Calculated properties

Q: What does DFT-r2SCAN give for triclinic CoAl₁₅Sn₈O₃₂ in P1, triclinic?
A: The unit cell volume is 791.3 Å³ and the number of formula units Z is 1.

Q: What does DFT-PBEsol give for hexagonal SrLa in P6̄m2, hexagonal?
A: The unit cell volume (2 atoms) is 82.69 Å³.

Q: What does PET-MAD-S 1.6 (machine-learned potential) give for trigonal CdHgTe₂ in P3m1, trigonal?
A: The cell volume V (16 atoms) is 566.6 Å³.

Q: What does DFT-r2SCAN give for cubic Zr₅Cu₁₆Zn₃ in P4̄3m, cubic?
A: The volume of the conventional unit cell is 336.2 Å³ and the number of formula units Z is 1.

Q: What does DFT-r2SCAN give for monoclinic KGaCr₂O₈ in C2/m, monoclinic?
A: The conventional cell volume (Z = 2) is 354.7 Å³.

Task: estimate the r²SCAN+rVV10 result for trigonal Cr₂CCl₂ in P3̄m1, trigonal.
Answer: cell volume (Z = 1) 73.30 Å³

Task: estimate the MACE-MPA-0 (machine-learned potential) result for hexagonal KLiO in P6₃/mmc, hexagonal.
Answer: conventional cell volume (Z = 2) 85.17 Å³

Q: What does DFT-r2SCAN give for triclinic Sr₂MoOS₃ in P1, triclinic?
A: The volume of the conventional unit cell is 1805 Å³ and the number of atoms in the cell is 84.

Task: estimate the DFT-PBEsol result for YAlSi2O7 in C2.
Answer: unit cell volume (Z = 2) 240.4 Å³ and volume per atom 10.93 Å³

Q: What does r²SCAN+rVV10 give for Cs2PaOCl5 in I4mm?
A: The cell volume V (18 atoms) is 562.7 Å³ and the volume per atom is 31.26 Å³.

Task: estimate the DFT-r2SCAN result for rhombohedral Mn₃Co₄Ge in R3̄m, rhombohedral.
Answer: unit-cell volume (hexagonal axes, 24 atoms) 275.5 Å³

Task: estimate the DFT-HSE06 result for monoclinic Cd₃ZnSTe₂Se in Pm, monoclinic.
Answer: cell volume 236.4 Å³, number of atoms in the cell 8 and volume per atom 29.56 Å³

Task: estimate the r²SCAN0 result for cubic K₂TlScF₆ in F4̄3m, cubic.
Answer: unit cell volume (40 atoms) 718.4 Å³

Task: estimate the DFT-PBE result for hexagonal La₂SSe₂ in P6̄m2, hexagonal.
Answer: unit cell volume (5 atoms) 175.6 Å³

Q: What does PET-OMAD-S (machine-learned potential) give for tetragonal Cd₄S₃Se in P4̄m2, tetragonal?
A: The volume of the conventional unit cell is 204.4 Å³ and the number of atoms in the cell is 8.

Task: estimate the DFT-PBEsol result for monoclinic Ag₇Cu₂ in C2/m, monoclinic.
Answer: conventional cell volume 278.9 Å³ and number of atoms in the cell 18

Task: estimate the optB88-vdW result for tetragonal YIrCoSi₂ in I4̄m2, tetragonal.
Answer: volume of the unit cell 158.7 Å³, number of atoms in the cell 10 and volume per atom 15.87 Å³

Task: estimate the DFT-PBE result for trigonal Sn₂CdS₃ in P3̄m1, trigonal.
Answer: volume of the conventional unit cell 142.0 Å³ and number of formula units Z 1

Q: What does DFT-r2SCAN give for monoclinic K₂Nb₂WO₉ in P2₁/m, monoclinic?
A: The volume of the conventional unit cell is 363.4 Å³ and the number of atoms in the cell is 28.

Task: estimate the DFT-PBEsol result for Hf3WO8 in P1.
Answer: unit cell volume 133.2 Å³ and number of atoms in the cell 12

Task: estimate the r²SCAN+D4 result for beta-platinum diiodide.
Answer: volume of the unit cell 430.2 Å³ and number of formula units Z 4

Task: estimate the PET-OMat-S (machine-learned potential) result for hexagonal Ti₂TaAlC₂ in P6₃/mmc, hexagonal.
Answer: unit cell volume (Z = 2) 157.3 Å³

Task: estimate the r²SCAN+U result for Li2AlMoO4 in P2/c.
Answer: volume of the conventional unit cell 142.4 Å³ and number of formula units Z 2

Q: What does N12 give for B11 TiAu in P4/nmm?
A: The conventional cell volume is 66.29 Å³ and the number of atoms in the cell is 4.